AgSb (space group P-6m2) was studied in PET-MAD-S 1.6 (machine-learned potential), where its lowest Γ-point phonon frequency excluding acoustic modes (imaginary reported as negative) equals 53.51 cm^-1.
C3N6Sc2 (space group C2/m) was studied in r²SCAN+rVV10, where its enthalpy of formation equals -0.89 eV per atom.
MoS3SeTa (space group P3m1) was studied in PET-OMat-S (machine-learned potential) (remark: doubtful: it includes the strain energy of another functional's geometry), where its enthalpy of formation equals -0.86 eV per atom.
Within r2SCAN, Cs2H3In (space group P63mc) is found to have a calculated band gap of 2.18 eV.
Within PBE+D3(BJ), a two-dimensional (2D) nanosheet of S4Ta2Zn (space group P-3m1) (1 monolayer) is found to have a cleavage energy Ecl of 0.58 J m⁻².
LaRbS2 (space group R-3m) was studied in LDA, where its conduction-band effective mass equals 0.59 m₀.
Within r2SCAN, CuF6KMn (space group Pccm) is found to have a calculated Eg^dir of 0.78 eV.
Within r2SCAN, CrGeTi (space group I4/mmm) is found to have a V/N of 15.2 Å3/atom.